{"formula": "tetragonal MnSrGe", "sg": "P4/nmm", "case": "600 K", "xc": "r2SCAN+rVV10", "κ_ph [W/(m·K)]": 3.1, "κ_L (isotopically pure) [W/(m·K)]": 3.1, "κ_L at 100 nm grain size [W/(m·K)]": 2.5, "lattice thermal diffusivity (D_lat) [mm²/s]": 1.8, "heat capacity at constant volume (C_v) [MJ/(m³ K)]": 1.73, "anharmonic linewidth/frequency (heat-capacity-weighted, %)": 1.8}
{"formula": "rhombohedral CdMgTe2(11-20) slab", "sg": "R3m", "case": "CdMgTe2-terminated, with CdMgTe2 beneath, from the bulk band edges", "xc": "HSE", "valence band maximum below the vacuum level [eV]": 6.0}
{"formula": "CaBi2O6", "sg": "P-31m", "case": "-0.5% biaxial strain in the (10-10) plane", "xc": "HSE", "cell volume per atom [A^3/atom]": 15}
{"formula": "cubic GaIn3P4", "sg": "P-43m", "case": "O_P", "xc": "r2SCAN with HSE06 band edges", "N_unpaired (q = +1)": 0.00, "N_unpaired (q = 0)": 1, "N_unpaired (q = -1)": 0.00}
{"formula": "orthorhombic Al4MgS7", "sg": "Pmn2_1", "xc": "r²SCAN", "elastic shear modulus [GPa]": 19.8, "Young modulus [GPa]": 47.7, "Poisson's ratio ν": 0.21, "mass density [g/cm3]": 2.07, "K [GPa]": 26.8, "universal elastic anisotropy index": 0.76}
{"formula": "Pr12Pt7In", "sg": "I4/mcm", "xc": "r²SCAN", "remark": "4f levels left out", "computed E_gap with SO coupling [eV]": 0.00}
{"formula": "tetragonal Nb2Ti(100) slab", "sg": "I4/mmm", "case": "11.4 Å thick layer", "xc": "r2SCAN+SOC", "work function φ [eV]": 3.6}
{"formula": "tetragonal BaCuCm2O5", "sg": "P4/mbm", "xc": "r2SCAN+U", "Cu-projected spin moment magnitude from a calculation with spin-orbit coupling [Bohr magnetons]": 0.60, "Cm-site μ_spin magnitude (incl. SO coupling) [Bohr magnetons]": 6.12}
{"formula": "orthorhombic Pt2Ni3Fe3", "sg": "Pmmm", "xc": "r²SCAN", "density of electronic states at ε_F [per eV per atom]": 0.46}
{"formula": "tetragonal SnMgAg2S4", "sg": "I-4", "xc": "r²SCAN", "bulk modulus [GPa]": 57}
{"formula": "monoclinic AuCuSe3S", "sg": "P2_1/m", "xc": "r2SCAN shifted to the HSE06 gap", "computed onset–gap separation (E_onset − E_gap) [eV]": 0.68, "direct optical absorption onset E_onset at 10 μm⁻¹ [eV]": 1.63, "direct absorption coefficient at 589 nm [per μm]": 52, "theoretical maximum power conversion efficiency of a 0.5 μm thick solar cell from direct absorption [%]": 10.5}
{"formula": "VRhGa2", "sg": "P4/mmm", "xc": "r²SCAN", "interband imaginary permittivity ε″ at 0.5 eV": 52, "interband imaginary permittivity ε″ at 0.75 eV": 30, "interband imaginary permittivity ε″ at 1 eV": 26, "interband imaginary permittivity ε″ at 1.25 eV": 23, "interband imaginary permittivity ε″ at 1.5 eV": 39, "interband imaginary permittivity ε″ at 2 eV": 20}
{"formula": "orthorhombic PdRb2F3Br", "sg": "Amm2", "xc": "PET-MAD-S 1.6+D3(BJ) (machine-learned potential)", "lowest optical phonon frequency at Γ (imaginary shown as negative) [cm⁻¹]": 57.18}
{"formula": "C6H14Cl4CoSb2", "sg": "P21/c", "xc": "rVV10", "largest on-site spin moment [Bohr magnetons]": 2.422}
{"formula": "tetragonal IrZnSbO6", "sg": "P4_2nm", "xc": "r2SCAN shifted to the HSE06 gap", "long-wavelength refractive index": 2.57, "high-frequency relative permittivity": 6.60, "RI at 589 nm": 3.62, "Δn(λ → ∞)": 0.110, "birefringence at 589 nm": 0.017, "direct optical absorption onset E_onset at 1 μm⁻¹ [eV]": 1.90}
{"formula": "Cs2AgAcI6", "sg": "P-3m1", "xc": "r2SCAN+rVV10", "occupied Ac 5f band center relative to the valence band maximum [eV]": -2.24, "electron occupation of the 5p subshell per iodine atom": 5.4, "occupied I 5p band center relative to the valence band maximum [eV]": -1.62}
{"formula": "orthorhombic Ag5Mg7Ba", "sg": "Imm2", "xc": "r²SCAN", "⟨q_Bader⟩(Ba) [e]": 1.05, "⟨q_Bader⟩(Mg) [e]": 1.13, "⟨q_Bader⟩(Ag) [e]": -1.78}
{"formula": "tetragonal Li2Na2SeTe", "sg": "P4mm", "xc": "HSE", "heat of formation [eV per atom]": -1.2}
{"formula": "TeO2(110) [P4_12_12] covered by Ta5Si3(110) [I4/mcm]", "xc": "r2SCAN+rVV10", "shortest nearest-neighbour distance across the interface [Å]": 1.76, "dipole potential step across the interface [eV]": -0.226}
{"formula": "cubic BiIrZr", "sg": "F-43m", "xc": "r²SCAN", "mean on-site interatomic force constant (IFC) for Zr [N/m]": 179, "mean on-site interatomic force constant (IFC) for Ir [N/m]": 189, "mean on-site interatomic force constant (IFC) for Bi [N/m]": 184}
{"formula": "La3Ir2Cu4", "sg": "C2/m", "xc": "r²SCAN", "nearest-neighbour spacing d(Cu–Cu) [Å]": 2.41, "closest Ir–Cu contact distance [Å]": 2.50, "closest La–Ir contact distance [Å]": 3.07}
{"formula": "monoclinic BiAgSrSe3", "sg": "P2_1/m", "xc": "r2SCAN+rVV10", "centroid of the Ag-projected phonon DOS [cm⁻¹]": 82, "centroid of the Sr-projected phonon DOS [cm⁻¹]": 100, "centroid of the Bi-projected phonon DOS [cm⁻¹]": 73, "centroid of the Se-projected phonon DOS [cm⁻¹]": 122}
{"formula": "rhombohedral Bi2PbCaO6", "sg": "R3", "xc": "r²SCAN", "hole effective mass in the ab plane [m0]": 9.3, "hole mass parallel to the c-axis [m0]": 15}
{"formula": "orthorhombic AlLuCaO4", "sg": "Pnma", "xc": "r2SCAN+U, at the ground state's structure", "estimated energy separation from the Ce³⁺ 5d state to the conduction band minimum [eV]": 0.32}
{"formula": "cubic MnSb3", "sg": "Im-3", "xc": "r2SCAN+rVV10", "Mn 3d partial density of states at the Fermi level per eV per Mn atom": 0.52, "Sb 5s partial density of states at the Fermi level per eV per Sb atom": 0.043, "Sb 5p partial density of states at the Fermi level per eV per Sb atom": 0.30}
{"formula": "orthorhombic Li2GeSe3", "sg": "Imm2", "case": "biaxially strained by +2% in the (001) plane", "xc": "GGA-PBEsol", "remark": "without LO-TO splitting", "highest-frequency Γ mode without LO–TO splitting [cm⁻¹]": 362}
{"formula": "orthorhombic NHS7", "sg": "Pnma", "xc": "r2SCAN+rVV10", "hole mass parallel to the c-axis [m0]": 1.9, "hole mass along the a-axis [m0]": 3.1, "b-axis hole effective mass [m0]": 4.6}
{"formula": "orthorhombic GaScSr2S5", "sg": "Cmc2_1", "case": "V_Sr, 4a position with (x, y, z) = (0, 0.12, 0)", "xc": "r2SCAN with HSE06 band edges", "remark": "further charges may be stable", "transition level ε(2+/0) measured down from the CBM [eV]": 2.26, "transition level ε(0/2−) measured from the VBM [eV]": 0.99, "transition level ε(0/2−) measured down from the CBM [eV]": 1.94}
{"formula": "hexagonal MoTiP", "sg": "P-62m", "xc": "r²SCAN", "interband imaginary permittivity ε″ at 0.5 eV": 35, "interband imaginary permittivity ε″ at 0.75 eV": 30, "interband imaginary permittivity ε″ at 1 eV": 21, "interband imaginary permittivity ε″ at 1.25 eV": 27, "interband imaginary permittivity ε″ at 1.5 eV": 26, "interband imaginary permittivity ε″ at 2 eV": 40}
{"formula": "monoclinic Ti11MgO20", "sg": "Pm", "xc": "r2SCAN+U", "electron occupation of the 3d subshell per titanium atom": 2.0, "occupied Ti 3d band center relative to the valence band maximum [eV]": -4.91, "electron occupation of the 2p subshell per oxygen atom": 5.0, "occupied O 2p band center relative to the valence band maximum [eV]": -5.43}
{"formula": "triclinic Cr3MnP6Te2O24", "sg": "P1", "xc": "r2SCAN+U", "⟨q_Bader⟩(Mn) [e]": 1.61, "⟨q_Bader⟩(Cr) [e]": 2.02, "⟨q_Bader⟩(P) [e]": 3.88, "⟨q_Bader⟩(Te) [e]": 2.18, "⟨q_Bader⟩(O) [e]": -1.47}
{"formula": "orthorhombic TiSc3", "sg": "Imm2", "xc": "r²SCAN", "elastic shear modulus [GPa]": 35.1, "Young modulus [GPa]": 88.8, "Poisson's ratio ν": 0.26, "mass density [g/cm3]": 3.29, "K [GPa]": 62.7, "universal elastic anisotropy index": 0.19}